First-principles data

PET-OMat-S (machine-learned potential) gives Bi2Ir2O7 (Fd-3m) a unit cell volume of 1133 Å³, a number of atoms in the cell of 88 and a volume per atom of 12.87 Å³. r2SCAN predicts that Cu3AsS4 (I-42m) has a unit cell volume (Z = 2) of 289.9 Å³ and a volume per atom of 18.12 Å³. HSE06 gives hexagonal Sn₄Co₂Y₃ (P6̄) a cell volume V of 191.6 Å³ and a number of formula units Z of 1. r2SCAN+D3 predicts that CePO4 (P21/c) has a unit cell volume (24 atoms) of 299.0 Å³. LAK gives trigonal ZnMgSrP₂ (P3m1) a unit cell volume (5 atoms) of 111.1 Å³. r2SCAN+rVV10 gives tetragonal ordered Mg₂.₅Zn₀.₅Ag₂ (P4/mmm) a cell volume of 176.7 Å³, a number of atoms in the cell of 10 and a volume per atom of 17.67 Å³. GAM predicts that monoclinic ordered Rb₀.₅K₀.₅GeH₃ (Pm) has a volume of the conventional unit cell of 194.0 Å³ and a number of atoms in the cell of 10. PET-MAD-S 1.6 (machine-learned potential) predicts that monoclinic MgBaF₂Cl₂ (Cm) has a unit cell volume (24 atoms) of 508.8 Å³ and a volume per atom of 21.20 Å³. r2SCAN+D3(BJ) predicts that rhombohedral MoSTe (R3m) has a volume of the conventional unit cell (hexagonal axes, 9 atoms) of 189.7 Å³. MACE-MPA-0 (machine-learned potential) gives orthorhombic Rh₃NiCo₄Ru₄ (Fmm2) a unit cell volume (48 atoms) of 622.3 Å³. r2SCAN gives Ca3UO6 (R-3) a unit cell volume (hexagonal axes) of 913.8 Å³ and a number of atoms in the cell of 60. LDA gives monoclinic ordered ZrAs₁.₂₅P₀.₇₅ (Pm) a cell volume of 210.5 Å³ and a number of atoms in the cell of 12. r2SCAN gives tetragonal OsMgH₈ (I4̄) a volume of the conventional unit cell (Z = 2) of 156.8 Å³ and a volume per atom of 7.840 Å³. r2SCAN+rVV10 gives rhombohedral SnHgAgBa₄Sb (R3m) a unit cell volume (hexagonal axes, Z = 3) of 862.8 Å³ and a volume per atom of 35.95 Å³. PBEsol gives monoclinic Co₁₀VNb (C2/m) (remark: doubtful) a volume of the unit cell (Z = 2) of 261.4 Å³ and a volume per atom of 10.89 Å³. SCAN gives cubic neodymium hexaboride (Pm3̄m) a unit-cell volume (Z = 1) of 69.79 Å³.